Simulation summary

MnSO4·5H2O [P-1] by r²SCAN+U+rVV10 -> formation energy -1.31 eV per atom; vs experimental value: formation enthalpy = -2553 kJ/mol for MnSO4(H2O)5 (298 K)
Ga3WN5 [P21] by r2SCAN meta-GGA -> formation energy -0.48 eV per atom